At the DFT (PBEsol) level, rock-salt SrTe shows a mean linear thermal expansion coefficient at 300 K of 15.20 10⁻⁶/K, a mean Grüneisen parameter at 300 K of 1.450, a heat capacity at constant pressure at 300 K of 49.90 J/(mol K) and an entropy at 298.15 K of 91.54 J/(mol K).